First-principles data

Formula & Symmetry & Case & Method & Remark & Result \\
\hline
amorphous Si55Mg24La21 oxide & - & - & DFT-r2SCAN & a learned potential made the glass & static relative permittivity ε$_r$ 8.918 \\
ordered SnSe$_{0.5}$S$_{0.5}$ & No. 31 & - & r2SCAN+rVV10 and r2SCAN & signs depend on the cell's orientation & piezoelectric coefficient d$_{15}$ -8.2 pC/N; piezoelectric coefficient d$_{24}$ -1.0 pC/N; piezoelectric coefficient d$_{31}$ 2.9 pC/N; piezoelectric coefficient d$_{32}$ 8.0 pC/N; piezoelectric coefficient d$_{33}$ -14.4 pC/N \\
matlockite-type strontium chloride fluoride & No. 129 & F-on-Cl antisite (FCl), in the growth environment that most promotes this defect & r2SCAN with HSE06 band edges & - & formation energy (E$_F$ = E$_g$/2) 0.67 eV \\
KLiCdO2 & C2/m & - & DFT-r2SCAN & - & main component V$_{zz}$ of the EFG tensor at K -2.78 ×10²¹ V/m²; η of the EFG at K 0.03; size of the K NMR quadrupolar coupling C$_Q$ 4.05 MHz; max. NQR freq. (K) 2.02 MHz; main component V$_{zz}$ of the EFG tensor at Li -0.08 ×10²¹ V/m²; η of the EFG at Li 0.53 \\
amorphous Zn36In24Sn22Mg18 oxide & - & - & r2SCAN+rVV10 & a learned potential made the glass & specific heat capacity in the harmonic approximation at 100 K 0.193 kJ/(kg K); specific heat capacity in the harmonic approximation at 150 K 0.284 kJ/(kg K); specific heat capacity in the harmonic approximation at 200 K 0.355 kJ/(kg K); specific heat capacity in the harmonic approximation at 250 K 0.406 kJ/(kg K); specific heat capacity in the harmonic approximation at 300 K 0.443 kJ/(kg K); specific heat capacity in the harmonic approximation at 400 K 0.488 kJ/(kg K) \\
N2 Ti3 Zn1 & No. 194 & - & DFT-r2SCAN & - & enthalpy of formation -1.4 eV per atom \\
Ca2ZnFeSi4O12 & C2 & - & r2SCAN+U & - & shortest Si–O bond length 1.59 Å; shortest Zn–O bond length 2.07 Å; shortest Fe–O bond length 2.09 Å; shortest Ca–O bond length 2.33 Å \\
Li2CN2 & I4/mmm & Ca on Li's site & DD-RSH-CAM & - & (0/+1) defect level above the top of the valence band 5.53 eV; (0/+1) defect level below the bottom of the conduction band 1.37 eV; (−1/0) defect level above the top of the valence band 5.84 eV; (−1/0) defect level below the bottom of the conduction band 1.06 eV \\
AgCd2GaSe2S2 & Pm & - & r2SCAN+rVV10 & - & n(Ag 4d) per atom summed over filled states 9.8; centre of gravity of the occupied Ag 4d states with respect to the Fermi energy -3.52 eV; n(Cd 4d) per atom summed over filled states 10; centre of gravity of the occupied Cd 4d states with respect to the Fermi energy -8.97 eV; n(Ga 4s) per atom summed over filled states 1.0; centre of gravity of the occupied Ga 4s states with respect to the Fermi energy -8.49 eV \\
Ag1 In4 Mg5 & No. 123 & - & DFT-r2SCAN & - & real dielectric function ε$_1$(633 nm) -31; imaginary part of the relative permittivity at 633 nm 16 \\
CsAgNpBr5 & C2/c & 237Np Mössbauer spectrum & DFT-r2SCAN & - & Np IS vs. NpAl$_2$ 29 mm/s \\
Ce1 Li2 P2 & No. 164 & - & DFT-r2SCAN & - & specific heat at constant volume at 298 K 0.509 kJ/(kg K) \\
Al1 V5 & No. 65 & (100) facet, t$_{film}$ = 8.6 Å & BEEF-vdW & - & E$_{vac}$ − E$_F$ 5.0 eV \\
Bi10 O24 Se3 & No. 5 & O self-interstitial (O$_{\mathrm{i}}$), atomic chemical potentials pinned by the products of host decomposition & r2SCAN with HSE06 band edges & further charges may be stable & formation energy (E$_F$ = E$_g$/2) 0.46 eV \\
Hg1 P15 & No. 2 & - & r2SCAN+rVV10 & - & volume per atom 21 Å3/atom \\
BiSe$_2$ (bismuth diselenide) & No. 12 & -3.6% strain along the [010] axis, no transverse cell relaxation & GFN1-xTB (tight binding) & - & strain energy 10.62 meV atom⁻¹; axial stress under uniaxial loading (tensile positive) -4.225 GPa \\
Bi2 S4 Sr3 Te2 & No. 166 & - & r2SCAN+D3(BJ) & - & computed minimum direct energy gap 1.349 eV \\
Ge5 Si2 & No. 8 & P-on-Si substitution (PSi) (site 3 of 4), 1 of 12 replaced & PET-OMat-S (machine-learned potential) & - & substitutional energy 0.3 eV \\
BeSiAsP & Cc & - & DFT-r2SCAN & signs depend on the cell's orientation & 23 component of the linear electro-optic tensor r -0.82 pm/V; 13 component of the linear electro-optic tensor r 0.81 pm/V; 42 component of the linear electro-optic tensor r -0.77 pm/V; 51 component of the linear electro-optic tensor r 0.76 pm/V; 11 component of the linear electro-optic tensor r -0.33 pm/V; 53 component of the linear electro-optic tensor r 0.16 pm/V \\
As1 Au1 Se1 & No. 29 & - & r2SCAN+rVV10 & - & Se a-axis RMS displacement at 298 K 0.141 Å; root-mean-square displacement of selenium atoms along b at 298 K 0.091 Å; rms vibrational amplitude of selenium in the c direction at 298 K 0.093 Å \\
Ba3 Ir1 K3 O8 & No. 166 & - & DFT-r2SCAN & - & size of the spin moment per iridium atom with spin-orbit interaction included 0.80 μB; net spin magnetisation including spin-orbit coupling 1.87 μB per formula unit \\
wurtzstannite copper cadmium germanium sulfide & - & (010) facet & HSE06, as a correction to r2SCAN+rVV10 & - & surface ionization energy (HSE06) 5.80 eV; depth of the HSE06 conduction band edge below the vacuum level at the most stable surface 4.08 eV \\
SrCaZn10 & Pmmm & - & DFT-r2SCAN & - & bulk modulus 68 GPa \\
Mo2 N6 Zr3 & No. 187 & - & DFT-r2SCAN & - & bulk modulus 284 GPa \\